First-principles data

Sc2O2Te [I4/mmm, tetragonal] was studied in r²SCAN+rVV10, where its density equals 5.16 g/cm3, its formation energy ΔE_cp relative to the most competing phases equals 33 meV atom⁻¹ and its atomisation energy per atom equals 6.37 eV atom⁻¹.